Simulation summary

We ran DFT-PBEsol on Sc2AlSi2 [Immm] and found that its volume is 17.2 Å³ per atom.

We ran DFT-r2SCAN on the (101) surface of HoZn3 [Pnma] (ending in HoZn over Zn) and found that its tensile surface stress averaged over directions is 0.7 N/m.

When Sc3MgRh4 [R-3m] is calculated with DFT-r2SCAN, the resistivity times mean free path along worst axis is 14.8 ×10⁻¹⁶ Ω m².

When Ti2Pt2Ni2InAl [P-4m2, No. 115] is calculated with DFT-HSE06 (remark: without LO-TO splitting), the top optical phonon is 320 cm⁻¹.

We ran DFT-r2SCAN on Tm on InAs(001) and found that its interface energy is -2.86 J/m².

When the (10-1) surface of Cu2ZnGeTe3S [Cm] (ending in Ge over Cu2Zn) is calculated with r²SCAN+rVV10, the work function is 4.44 eV.

We ran PET-OMAD-S (machine-learned potential) on N_P in Ga4PAs3 [P-4m2, No. 115] (1-in-4 replacement) and found that its substitution energy is 0.98 eV.

We ran DFT-r2SCAN on CuGe3P4 [Pmn2_1, No. 31] and found that its colour CIELAB (L*) is 71, its colour CIELAB (a*) is -1, its colour CIELAB (b*) is -5 and its colour CIELAB (C*) is 5.

We ran DFT-PBEsol on SrAgI2Br [C2, No. 5] and found that its bulk modulus is 23 GPa.

We ran r²SCAN+rVV10 on C11H16Cl3N3OV [P2_1, No. 4] and found that its magnetisation is 0.032 T.

When Ga4N2PAs [P3m1, No. 156] is calculated with PET-OMat-S (machine-learned potential), the energy of formation is -0.16 eV per atom.

We ran PBEsol+D3(BJ) on a (010)-oriented surface of TeO2 [Fdd2, No. 43] (thickness t = 7.9 Å) and found that its surface ionization energy is 5.66 eV.

We ran DFT-r2SCAN on Sc4Mg5Pd2 [P2/m, No. 10] and found that its field gradient Vzz (Pd) is 9.35 ×10²¹ V/m², its field gradient's asymmetry (Pd) is 0.31, its quadrupole coupling size (Pd) is 149 MHz and its highest NQR line (Pd) is 44.0 MHz.

We ran DFT-r2SCAN on Fe2Rh3Pt3 [Pmmm] and found that its states at the Fermi level is 0.57 per eV per atom.

We ran r²SCAN shifted to the HSE06 gap on Rb2KScF6 [I4/m] and found that its refractive index at long wavelengths is 1.44, its electronic permittivity is 2.07, its refractive index at 589 nm is 1.45, its birefringence at long wavelengths is 0.002, its birefringence at 589 nm is 0.002 and its Abbe number is 90.

When ThMn3Au2 [P6/mmm, No. 191] (double counting: fixed, kelvin: 600) is calculated with r²SCAN+DMFT at 600 K with a fixed double counting, the magnetic ions' share of the states at the poorer edge of the gap by DMFT, taken as 0 if there is no gap or a wide band sets it is 0.00 %.

We ran DFT-r2SCAN on Pb2(BO3)Br [P321, No. 150] and found that its static permittivity is 12.1.

When RhCu7 [Fm-3m, No. 225] is calculated with DFT (LDA), the energy of formation is 0.02 eV per atom.

We ran r²SCAN+D3(BJ) on pyrite-type RuS2 and found that its bulk modulus is 190 GPa.

When Ti2Nb2N3 [C2/m, No. 12] is calculated with DFT-PBEsol, the resistivity at 300 K is 39.9 μΩ cm.

When B substituting for Ga in In2GaAlSb4 [P-4m2] (1 in 4) is calculated with DFT-r2SCAN, the lattice constant a is 4.450 Å, the lattice constant c is 25.26 Å, the mean distance from the doped site to its 4 nearest neighbours is 2.378 Å and the change in volume per atom is -2.500 %.

We ran r²SCAN + spin-orbit coupling on Y2MgSe4 [Fd-3m, No. 227] and found that its undoped Seebeck coefficient (900 K) is -409 μV/K.

We ran DFT-r2SCAN on BaZn2Si2O7 [Cmcm] (at 600 K) and found that its lattice thermal conductivity is 1.6 W/(m K), its isotopically pure lattice thermal conductivity is 1.6 W/(m K), its lattice thermal conductivity in 100 nm grains is 1.4 W/(m K), its lattice thermal diffusivity is 0.60 mm²/s, its isochoric heat capacity is 2.63 MJ/(m³ K) and its heat capacity weighted anharmonic linewidth percent of frequency is 5.2.

When K3F2Br [Immm, No. 71] is calculated with DFT-r2SCAN, the volume is 25.2 Å³ per atom.